Simulation summary

Compound & Symmetry & Method & C_V at 50 K [J/(mol K)] & C_V at 100 K [J/(mol K)] & C_V at 200 K [J/(mol K)] & C_V at 298 K [J/(mol K)] & C_V at 600 K [J/(mol K)] & C_V at 1000 K [J/(mol K)] \\
\hline
Ca2PtN2 (calcium platinum nitride) & I4/mmm & DFT (r2SCAN) & 22.0 & 54.0 & 89.5 & 104.5 & 118.5 & 122.5 \\